With r2SCAN, we obtain for Ru2BaO5 (#2) a unit cell volume (16 atoms) of 213.0 Å³.

With r2SCAN, we obtain for MoLiN2 (#194) a unit cell volume of 76.00 Å³ and a number of atoms in the cell of 8.

With HSE06, we obtain for Hg2OS (#8) a cell volume V (16 atoms) of 340.1 Å³.

Calculations on Ga4P3N (#221) with r2SCAN yield a unit cell volume of 120.9 Å³, a number of formula units Z of 1 and a volume per atom of 15.11 Å³.

With PET-OMat-S (machine-learned potential), we obtain for SnGe2Si5 (#25) a volume of the conventional unit cell of 183.1 Å³ and a number of formula units Z of 1.

With AM05, we obtain for AlRh (#131) a volume of the conventional unit cell of 111.3 Å³ and a number of formula units Z of 4.

Calculations on Sc3CuSnSe7 (P63) with PBEsol yield a unit-cell volume of 512.4 Å³ and a number of atoms in the cell of 24.

With PET-OMAD-S (machine-learned potential), we obtain for Pb3SnSe4 (#221) a unit-cell volume of 223.6 Å³ and a number of atoms in the cell of 8.

Calculations on FeSnF4 (I4) with r2SCAN+U yield a cell volume of 249.7 Å³ and a number of formula units Z of 2.

With MACE-MPA-0 (machine-learned potential), we obtain for SnPbO3 (#99) a unit-cell volume (Z = 1) of 71.42 Å³ and a volume per atom of 14.28 Å³.

Calculations on Li2BaSrSb2 (P-4m2) with SCAN+rVV10 yield a conventional cell volume of 213.5 Å³, a number of atoms in the cell of 6 and a volume per atom of 35.59 Å³.

Calculations on MgIn2Cl4 (C2/m) with PET-OMat-S (machine-learned potential) yield a unit cell volume of 410.1 Å³, a number of atoms in the cell of 14 and a volume per atom of 29.29 Å³.

With HSE06+D3, we obtain for MoOCl2 (#12) a unit cell volume (Z = 4) of 298.2 Å³.

Calculations on AlMgSr3 (#63) with r2SCAN yield a cell volume V (Z = 4) of 754.2 Å³ and a volume per atom of 37.71 Å³.

Calculations on GaAlAg2S4 (#121) with HSE06 yield a conventional cell volume of 343.2 Å³ and a number of atoms in the cell of 16.

Calculations on Te3Se4 (R-3m) with r2SCAN+rVV10 yield a unit-cell volume (hexagonal axes, Z = 3) of 543.5 Å³.

Calculations on ZnMgO2 (#156) with rigid-ion Morse (force field) yield a volume of the unit cell of 47.37 Å³, a number of formula units Z of 1 and a volume per atom of 11.84 Å³.

With PBEsol, we obtain for Ag3Sb2 (#72) a cell volume (20 atoms) of 426.1 Å³ and a volume per atom of 21.30 Å³.

With r2SCAN+rVV10, we obtain for Mg4HgO5 (P63/mmc) a unit cell volume of 212.4 Å³ and a number of formula units Z of 2.

Calculations on GaBP2 (#160) with PBEsol yield a cell volume (hexagonal axes) of 187.5 Å³, a number of formula units Z of 3 and a volume per atom of 15.62 Å³.

Calculations on Zn2TlCsSb2 (#164) with MACE-MPA-0 (machine-learned potential) yield a cell volume V (6 atoms) of 203.9 Å³.

With PET-OMat-S (machine-learned potential), we obtain for CoRh (#6) a conventional cell volume (6 atoms) of 76.20 Å³ and a volume per atom of 12.70 Å³.

Calculations on SnAg (#221) with PET-MAD-S 1.6 (machine-learned potential) yield a unit-cell volume (Z = 1) of 43.96 Å³.

With AM05, we obtain for Bi2Sr2S5 (#12) a volume of the conventional unit cell of 515.8 Å³ and a number of atoms in the cell of 18.

Calculations on PbCsP (#160) with r2SCAN yield a volume of the conventional unit cell (hexagonal axes, Z = 3) of 323.5 Å³.

Calculations on Cs2AgCoBr6 (I4/mmm) with r2SCAN+rVV10 yield a conventional cell volume of 595.4 Å³ and a number of atoms in the cell of 20.

Calculations on MgTl2Cl2 (#166) with rev-vdW-DF2 yield a conventional cell volume (hexagonal axes, Z = 3) of 416.4 Å³.

With r2SCAN, we obtain for In2Na2S3Te (#5) a unit cell volume of 460.3 Å³, a number of atoms in the cell of 16 and a volume per atom of 28.77 Å³.

With MACE-MPA-0 (machine-learned potential), we obtain for ordered AlP0.8Sb0.2 (#82) a cell volume (20 atoms) of 444.1 Å³.

With r2SCAN, we obtain for Ga5AlSr (#99) a volume of the conventional unit cell of 147.9 Å³, a number of formula units Z of 1 and a volume per atom of 21.13 Å³.

Calculations on cubic perovskite CaCsCl3 (#221) with PET-OMAD-S (machine-learned potential) yield a unit cell volume of 153.1 Å³ and a number of atoms in the cell of 5.

Calculations on Nb2Ba4O9 (#150) with MS2 yield a conventional cell volume of 771.3 Å³, a number of atoms in the cell of 45 and a volume per atom of 17.14 Å³.